First-principles data

* Mo3B (Cmcm): r2SCAN meta-GGA formation energy relative to the convex hull 79 meV atom⁻¹, energy of cohesion 5.95 eV per atom, total DOS at the Fermi energy 0.63 per eV per atom, band-structure Sommerfeld coefficient γ_band 5.92 mJ/(mol K²), ρ_calc 9.43 g/cc